DFT results

## CaMn2O4 (space group Pbcm)
vdW-DF-cx results
μ_spin(Mn): 3.01 μ_B
observed: ordered moment = 3.6 μB (orthorhombic, for Mn, 4.2 K)

## Bi2SeS2 (space group R-3m)
r2SCAN+rVV10 and r2SCAN results
position of the strongest infrared absorption band: 81 cm^-1
intensity of the strongest infrared line: 2066 km/mol
infrared intensity sum: 3674 km/mol
ωLO,max: 255 cm^-1